DFT results

- zinc hafnium nitride (ZnHfN2) (#166): HSE energy of formation -0.96 eV per atom
- cesium platinum scandium telluride (CsPt2ScTe6) (#162): r2SCAN+rVV10 density 6.00 g/cm³, energy above competing phases 105 meV/atom, cohesive energy 3.97 eV/atom
- protactinium rhodium silicide (Pa6Rh16Si7) (#225): r²SCAN energy of formation -0.98 eV per atom
- hafnium oxide (HfO2) (#137), (100) surface plane, 3.6 Å film: r²SCAN calculated band gap 4.43 eV [measured: bulk HfO2 (monoclinic, P21/c): band gap 5.8 eV]
- cesium barium niobium sulfide (CsBaNb2S6) (#8): GGA-PBEsol volume 24.1 Å³ per atom
- potassium technetium bromide (K2TcBr6) (#225), double counting: following, kelvin: 600: PBEsol+DMFT at 600 K, paramagnetic paramagnet's largest lasting local moment along one axis by DMFT 2.8 μB, largest instantaneous local moment along one axis by DMFT 3.03 μB
- RbK5O3 (P4/nmm): HSE calculated least direct gap 3.12 eV
- Ga2 Mg2 S3 Se2 (#164): DD-RSH-CAM with spin-orbit coupling calculated band gap 3.10 eV